{"compound": "BaAl2GaSi", "space_group": "I4mm, #107", "method": "PET-MAD-S 1.6 (machine-learned potential)", "remark": "doubtful: the cell and its end members may not have kept one structure", "mixing energy relative to BaGa3Si and BaAl3Si in the I4mm structure [meV atom⁻¹]": -37.31}